Compound & Space group & Method & Result \\
\hline
Cl$_6$HfNaRb & P$\bar{3}$1c, trigonal & r²SCAN+rVV10 & mean Bader charge on rubidium atoms 0.89 e; mean Bader charge on sodium atoms 0.88 e; mean Bader charge on hafnium atoms 2.52 e; mean Bader charge on chlorine atoms -0.72 e \\
Ac2Au & Pnma & r2SCAN meta-GGA & total magnetic moment per atom 0.00 μB per atom \\